First-principles data

Calculations on LiAgCu2O2 [Ibam] with r2SCAN shifted to the HSE06 gap yield a calculated energy difference ΔE (absorption onset minus band gap) of 0.09 eV, an optical absorption edge at 10 μm⁻¹ (direct transitions only) of 3.07 eV, a direct absorption coefficient at 589 nm of 0.00 per μm and a theoretical maximum power conversion efficiency of a 0.5 μm thick solar cell from direct absorption of 16.8 %.